Formula  Symmetry  Method  Result
YNbC2  R-3m  HSE06 hybrid DFT  computed band-gap energy 0.00 eV
Sr3Pd2  I4/mmm  G0W0 from r2SCAN  τ_e at 2 eV (G₀W₀) 4.1 fs; electron IMFP at 2 eV (G0W0) 1.5 nm; electron IMFP at 5 eV (G0W0) 0.5 nm; hot-hole lifetime at 2 eV (G0W0) 11.4 fs; G0W0 hole inelastic mean free path at 2 eV 2.6 nm
Zn3Ga8  Pm-3m  r2SCAN meta-GGA  ⟨V_Bader⟩(Zn) 15.8 Å³; ⟨V_Bader⟩(Ga) 18.9 Å³
LaNi4Al8  I4/mmm  r2SCAN meta-GGA  bare Drude plasma energy 4.07 eV; minimum principal-axis bare plasma energy ħω_p,min 3.75 eV; lowest plasmon energy 15.91 eV; opaque-surface solar absorptance α_sol 42 %; daylight transmittance of a 10 nm film 23 %; spectral width of the indefinite-permittivity range 0.00 eV